compound, space group, system, functional, remark, surface energy per unit area [J m-2]
rhombohedral Al1 Bi1 S2, R-3m, "(11-20) slab, t_film = 7.0 Å", mBEEF, doubtful: it includes the strain energy of another functional's geometry, 0.2
tetragonal Hg1 Pr2 Si2, P4/mbm, (301) slab, r²SCAN, -, 1.0
orthorhombic O1 Sc4, Cmce, (041) slab, r²SCAN, -, 1.2
monoclinic Cr1 Ga16 Se16 Sr7 Te16, P2, (10-1) slab, r²SCAN, -, 0.2
monoclinic As4 Se4, P2_1/c, (10-2) slab, r2SCAN+rVV10, -, 0.2
hexagonal Co3 Ge1 Nb2, P6_3/mmc, "(0001) slab, nonmagnetic calculation", GGA-PBEsol, -, 2.5
hexagonal Cr3 Si1 Ta2, P6_3/mmc, "(10-10) slab, nonmagnetic calculation", r²SCAN, -, 3.3
cubic Nb1 Ta1 V1 W1, F-43m, "(110) slab, t_film = 9.0 Å", r2SCAN+SOC, -, 2.7
Ru2AuAl3, P4/mmm, "(110) surface, 4.3 Å film", HSE, doubtful: it includes the strain energy of another functional's geometry, 2.0
cubic Ca1 O4 Sr3, Pm-3m, (210) slab, r²SCAN, -, 1.0
Y4BiTe7, P-4m2, (001) surface, r2SCAN+rVV10, -, 0.5
triclinic C4H14MnN8O6, P-1, "(121) slab, top layer O, then H", r2SCAN+rVV10, -, 0.2
Sc3RuSi3, Pnma, (102) surface, r²SCAN, -, 1.7
MnSn2O6, P42/mnm, (210) surface, r2SCAN+U, may be polar, 1.5
tetragonal Be1 P4 Si2 Zn1, I-42m, (211) slab, r²SCAN, -, 1.2
CuAlTe2, I-42d, (102) surface, r2SCAN+rVV10, -, 0.6
monoclinic In16 Pb1 S16 Se7, C2, (110) slab, r²SCAN, may be polar, 0.4
monoclinic As3 Ge1 In1 Zn1, Cm, (20-1) slab, r²SCAN, -, 0.7
YWN3, Pmc21, "(010) surface, 5.9 Å film", HSE, -, 0.8
orthorhombic C3 Mo1 Ti2, Pnma, "(100) slab, top layer MoC (out of C3 Mo1 Ti2), then Ti2C2 (out of C3 Mo1 Ti2), C3 Mo1 Ti2 and C3 Mo1 Ti2", r²SCAN, -, 2.0
scheelite-type CaMoO4, -, "(101) slab, t_film = 14.2 Å", GGA-PBEsol, -, 0.6
HgCdSeS, R3m, "(11-20) surface, ending in HgCdSeS over HgCdSeS", r2SCAN+rVV10, -, 0.4
hexagonal Al3 Hf5 N1, P6_3/mcm, (21-31) slab, r²SCAN, -, 2.1
tetragonal Al5 Cu4 Ni1, P4/mmm, "(101) slab, t_film = 11.6 Å", HSE, doubtful: it includes the strain energy of another functional's geometry, 1.4